Calculated properties

When cubic Rh₃Ge (No. 221) is calculated with DFT (PBE), the total spin moment is 0.00 μB/formula unit.

When isoferroplatinum (Pt₃Fe) is calculated with PW91 (remark: not the ground state), the total spin moment is 4.31 μB/formula unit.

We ran r2SCAN meta-GGA on Sr3Ru2O7 (I4/mmm) (remark: the magnetic order is undecided) and found that its total spin moment is 4.10 μB/formula unit.

We ran PBE+U on Cu2CdSnO4 (P4mm) (remark: doubtful; another spin order may be lower) and found that its total spin moment is 1.65 μB/formula unit.